DFT results

| Compound | System | Theory | Remark | Result |
|---|---|---|---|---|
| molybdenum substitution for cobalt at the CoSi2(001)/Si(001) interface with half an atomic plane of Co | 1.69×10¹⁴ atoms/cm² | r2SCAN | another sort of site lies lower; the contact is strongly strained; a lone dopant may differ; an idealized interface; this method failed its lab check | E(interstitial in Si interior) − E(main interface site) 1.88 eV; energy on the Co site in the first atomic layer of CoSi2 relative to the main interface site 0.00 eV; E(Co site, CoSi2 atomic layer 3) − E(main interface site) 0.19 eV; E(interstitial at interface) − E(main interface site) -1.27 eV; energy difference ΔE (Co site in the bulk-like region of CoSi2 minus main interfacial site) 0.70 eV; interstitial site energy in the bulk-like region of CoSi2, referenced to the main interfacial site -0.32 eV |
| Be substituting for Ga at the Pd(001)/GaAs(001) interface | 1.56×10¹⁴ atoms/cm² | r2SCAN | a nearly equal site gives another shift; a lone dopant may differ; an idealized interface; this method failed its lab check on Si and Ge | energy difference ΔE (Ga site in the bulk-like region of GaAs minus main interfacial site) 0.46 eV; energy at the Ga site in the seventh atomic layer of GaAs relative to the main interface site 0.33 eV; E(Ga site, GaAs atomic layer 3) − E(main interface site) 0.00 eV; energy on the Ga site in the first atomic layer of GaAs relative to the main interface site 0.00 eV |
| (11-20)-oriented Sc3Si5 contact on (001)-oriented silicon, with tin substituted for silicon at the interface | 1.12×10¹⁴ atoms/cm² | r2SCAN | an idealized interface; this method failed its lab check | site energy w.r.t. the main interface site (substitutional, bulk-like Si) 0.65 eV; ΔE (substituting for Si in Si atomic layer 7, with respect to the main interfacial site) 0.58 eV; site energy when replacing a host atom in the third silicon atomic layer, with the main interface site taken as zero 0.52 eV; relative energy E_rel on a lattice site in the 1st atomic plane of Si (main interface site taken as zero) 0.00 eV; energy on the Si site in the first atomic layer of Sc3Si5 relative to the main interface site 0.25 eV; energy difference ΔE (Si site in the bulk-like region of Sc3Si5 minus main interfacial site) 0.45 eV |
| Ir-for-Ni substitution at the NiSi/Si interface, NiSi(010) ∥ Si(001) | 1.69×10¹⁴ atoms/cm² | r2SCAN | an idealized interface; this method failed its lab check | site energy w.r.t. the main interface site (substitutional, bulk-like Si) 2.30 eV; E(Ni site, 2nd NiSi atomic layer) − E(main interface site) 0.00 eV; E(Ni site, NiSi atomic layer 3) − E(main interface site) 0.34 eV; energy difference ΔE (Ni site in the bulk-like region of NiSi minus main interfacial site) 0.45 eV |
| Be in place of Ge or Si at the interface of Si0.5Ge0.5 on Si(001) | 1.69×10¹⁴ per cm² | r2SCAN | the alloy is an ordered stand-in | site energy w.r.t. the main interface site (substitutional, bulk-like Si) 0.54 eV; relative energy ΔE (Si site, Si atomic layer 6, main interface site = 0) 0.52 eV; site energy when replacing a host atom in the third silicon atomic layer, with the main interface site taken as zero 0.46 eV; relative energy E_rel on a lattice site in the 1st atomic plane of Si (main interface site taken as zero) 0.25 eV; energy on the Ge site in the first atomic layer of Si0.5Ge0.5 relative to the main interface site 0.24 eV; energy on the Si site in the first atomic layer of Si0.5Ge0.5 relative to the main interface site 0.16 eV |
| C replacing As or P at the interface of In0.5Al0.5As grown on InP(001) | 1.43×10¹⁴ atoms/cm² | HSE06 | - | energy difference ΔE (P site in the bulk-like region of InP minus main interfacial site) 0.31 eV; energy on the As site in the first atomic layer of In0.5Al0.5As relative to the main interface site 0.00 eV; energy difference ΔE (As site in the bulk-like region of In0.5Al0.5As minus main interfacial site) -0.20 eV |
| interfacial germanium impurity on silicon lattice sites, epitaxial NiSi2(111) on Si(111), type B | 1.95×10¹⁴ atoms/cm² | HSE06 | an idealized interface; the same calculation in r2SCAN failed its lab check | site energy w.r.t. the main interface site (substitutional, bulk-like Si) 0.01 eV; site energy when replacing a host atom in the third silicon atomic layer, with the main interface site taken as zero 0.01 eV; site energy when replacing a host atom in the second silicon atomic layer, with the main interface site taken as zero 0.01 eV; relative energy E_rel on a lattice site in the 1st atomic plane of Si (main interface site taken as zero) 0.00 eV; energy difference ΔE (Si site in the bulk-like region of NiSi2 minus main interfacial site) 0.39 eV |
| interfacial In_Ge or In_Si defect in the Si0.75Ge0.25/Si(001) heterostructure | 1.69×10¹⁴ atoms/cm² | HSE06 | the alloy is an ordered stand-in | site energy w.r.t. the main interface site (substitutional, bulk-like Si) 0.19 eV; energy on the Si site in the first atomic layer of Si0.75Ge0.25 relative to the main interface site 0.05 eV; E(Si site, 2nd Si0.75Ge0.25 atomic layer) − E(main interface site) 0.00 eV; energy difference ΔE (Si site in the bulk-like region of Si0.75Ge0.25 minus main interfacial site) -0.04 eV |